{"compound": "MgCu₂Si", "space_group": "Cmcm, no. 63", "method": "r²SCAN", "stiffness matrix element C44 [GPa]": 19.7, "stiffness matrix element C55 [GPa]": 40.2, "stiffness matrix element C66 [GPa]": 18.5}
{"compound": "La₄IrGe₂", "space_group": "C2/m, no. 12", "method": "r²SCAN", "stiffness matrix element C11 [GPa]": 73.2, "stiffness matrix element C12 [GPa]": 41.9, "stiffness matrix element C13 [GPa]": 40.1, "stiffness matrix element C22 [GPa]": 105, "stiffness matrix element C23 [GPa]": 52.8, "stiffness matrix element C33 [GPa]": 101}
{"compound": "TiNiC", "space_group": "P6̄2m, no. 189", "method": "r²SCAN", "stiffness matrix element C11 [GPa]": 449, "stiffness matrix element C12 [GPa]": 185, "stiffness matrix element C13 [GPa]": 186, "stiffness matrix element C33 [GPa]": 435, "stiffness matrix element C44 [GPa]": 156}
{"compound": "Ag2TiF7", "space_group": "C2/c", "method": "r²SCAN", "stiffness matrix element C44 [GPa]": 13.7, "stiffness matrix element C55 [GPa]": 22.3, "stiffness matrix element C66 [GPa]": 25.6, "stiffness matrix element C15 [GPa]": -17.2, "stiffness matrix element C25 [GPa]": -7.0, "stiffness matrix element C35 [GPa]": -7.0}
{"compound": "Zr11VO24", "space_group": "P1", "method": "r2SCAN+U", "stiffness matrix element C44 [GPa]": 75.3, "stiffness matrix element C55 [GPa]": 103, "stiffness matrix element C66 [GPa]": 96.4, "stiffness matrix element C14 [GPa]": 8.2, "stiffness matrix element C15 [GPa]": 15.2, "stiffness matrix element C16 [GPa]": -20.9}
{"compound": "FeSb₂F₈", "space_group": "P1̄, no. 2", "method": "r2SCAN+U+rVV10", "stiffness matrix element C44 [GPa]": 34.7, "stiffness matrix element C55 [GPa]": 18.0, "stiffness matrix element C66 [GPa]": 21.0, "stiffness matrix element C14 [GPa]": 5.5, "stiffness matrix element C15 [GPa]": 6.4, "stiffness matrix element C16 [GPa]": 1.6}
{"compound": "Ba₂SrAl₂Sn₂", "space_group": "Immm, no. 71", "method": "r²SCAN", "stiffness matrix element C44 [GPa]": 15.3, "stiffness matrix element C55 [GPa]": 17.3, "stiffness matrix element C66 [GPa]": 29.1}
{"compound": "BiScIrO6", "space_group": "P-31c", "method": "r²SCAN", "stiffness matrix element C11 [GPa]": 233, "stiffness matrix element C12 [GPa]": 104, "stiffness matrix element C13 [GPa]": 89.5, "stiffness matrix element C33 [GPa]": 137, "stiffness matrix element C44 [GPa]": 74.3, "stiffness matrix element C15 [GPa]": 15.0}
{"compound": "Sr4As2Se", "space_group": "Fd-3m", "method": "r2SCAN+rVV10", "stiffness matrix element C11 [GPa]": 39.4, "stiffness matrix element C12 [GPa]": 29.2, "stiffness matrix element C44 [GPa]": 12.6}
{"compound": "MgAu₃", "space_group": "Cmcm, no. 63", "method": "r²SCAN", "stiffness matrix element C11 [GPa]": 169, "stiffness matrix element C12 [GPa]": 109, "stiffness matrix element C13 [GPa]": 98.8, "stiffness matrix element C22 [GPa]": 188, "stiffness matrix element C23 [GPa]": 94.3, "stiffness matrix element C33 [GPa]": 184}
{"compound": "MgHf3Ir4", "space_group": "R-3m", "method": "r²SCAN", "remark": "elastically unstable", "stiffness matrix element C11 [GPa]": 273, "stiffness matrix element C12 [GPa]": 199, "stiffness matrix element C13 [GPa]": 134, "stiffness matrix element C33 [GPa]": 329, "stiffness matrix element C44 [GPa]": -36.9, "stiffness matrix element C14 [GPa]": -77.0}
{"compound": "Sr₂SnBiP", "space_group": "P2₁/m, no. 11", "method": "r2SCAN+rVV10", "stiffness matrix element C11 [GPa]": 50.3, "stiffness matrix element C12 [GPa]": 18.2, "stiffness matrix element C13 [GPa]": 25.7, "stiffness matrix element C22 [GPa]": 69.6, "stiffness matrix element C23 [GPa]": 27.9, "stiffness matrix element C33 [GPa]": 51.1}
{"compound": "Y8IrIn3", "space_group": "P63mc", "method": "r²SCAN", "stiffness matrix element C11 [GPa]": 106, "stiffness matrix element C12 [GPa]": 46.8, "stiffness matrix element C13 [GPa]": 37.3, "stiffness matrix element C33 [GPa]": 70.5, "stiffness matrix element C44 [GPa]": 40.6}
{"compound": "CsNbO₃", "space_group": "P2₁/c, no. 14", "method": "r²SCAN", "stiffness matrix element C44 [GPa]": 18.6, "stiffness matrix element C55 [GPa]": 21.5, "stiffness matrix element C66 [GPa]": 11.3, "stiffness matrix element C15 [GPa]": 4.7, "stiffness matrix element C25 [GPa]": 0.2, "stiffness matrix element C35 [GPa]": -1.8}
{"compound": "BaSr4O5", "space_group": "C2/m", "method": "r²SCAN", "stiffness matrix element C46 [GPa]": -4.2}
{"compound": "BiZr2Se6", "space_group": "C2/m", "method": "r2SCAN+rVV10", "stiffness matrix element C44 [GPa]": 15.4, "stiffness matrix element C55 [GPa]": 22.9, "stiffness matrix element C66 [GPa]": 17.1, "stiffness matrix element C15 [GPa]": 12.7, "stiffness matrix element C25 [GPa]": 1.2, "stiffness matrix element C35 [GPa]": 15.3}
{"compound": "Be2SnGeAs4", "space_group": "I-4", "method": "r²SCAN", "stiffness matrix element C11 [GPa]": 122, "stiffness matrix element C12 [GPa]": 48.0, "stiffness matrix element C13 [GPa]": 45.8, "stiffness matrix element C33 [GPa]": 123, "stiffness matrix element C44 [GPa]": 62.3, "stiffness matrix element C66 [GPa]": 64.3}
{"compound": "ZnTiSiO5", "space_group": "Cc", "method": "r²SCAN", "stiffness matrix element C11 [GPa]": 169, "stiffness matrix element C12 [GPa]": 123, "stiffness matrix element C13 [GPa]": 86.1, "stiffness matrix element C22 [GPa]": 282, "stiffness matrix element C23 [GPa]": 100, "stiffness matrix element C33 [GPa]": 177}
{"compound": "BaMg3Au2", "space_group": "P6/mmm", "method": "r²SCAN", "stiffness matrix element C11 [GPa]": 73.5, "stiffness matrix element C12 [GPa]": 33.7, "stiffness matrix element C13 [GPa]": 40.6, "stiffness matrix element C33 [GPa]": 83.8, "stiffness matrix element C44 [GPa]": 27.9}
{"compound": "KCdAsO₄", "space_group": "R3̄, no. 148", "method": "r²SCAN", "stiffness matrix element C11 [GPa]": 96.3, "stiffness matrix element C12 [GPa]": 45.5, "stiffness matrix element C13 [GPa]": 36.1, "stiffness matrix element C33 [GPa]": 107, "stiffness matrix element C44 [GPa]": 15.4, "stiffness matrix element C14 [GPa]": 2.7}
{"compound": "TiNi₂Al₃", "space_group": "P4/mmm, no. 123", "method": "r²SCAN", "stiffness matrix element C11 [GPa]": 226, "stiffness matrix element C12 [GPa]": 115, "stiffness matrix element C13 [GPa]": 117, "stiffness matrix element C33 [GPa]": 202, "stiffness matrix element C44 [GPa]": 132, "stiffness matrix element C66 [GPa]": 105}
{"compound": "Sc₄As₃Se", "space_group": "Cmmm, no. 65", "method": "r²SCAN", "stiffness matrix element C11 [GPa]": 169, "stiffness matrix element C12 [GPa]": 33.6, "stiffness matrix element C13 [GPa]": 69.3, "stiffness matrix element C22 [GPa]": 210, "stiffness matrix element C23 [GPa]": 33.8, "stiffness matrix element C33 [GPa]": 171}
{"compound": "Ta₃PdCu", "space_group": "I4mm, no. 107", "method": "r²SCAN", "stiffness matrix element C11 [GPa]": 269, "stiffness matrix element C12 [GPa]": 190, "stiffness matrix element C13 [GPa]": 160, "stiffness matrix element C33 [GPa]": 309, "stiffness matrix element C44 [GPa]": 96.3, "stiffness matrix element C66 [GPa]": 109}
{"compound": "Ni₂SnSb", "space_group": "Pmmn, no. 59", "method": "r²SCAN", "stiffness matrix element C11 [GPa]": 193, "stiffness matrix element C12 [GPa]": 90.8, "stiffness matrix element C13 [GPa]": 102, "stiffness matrix element C22 [GPa]": 202, "stiffness matrix element C23 [GPa]": 89.1, "stiffness matrix element C33 [GPa]": 193}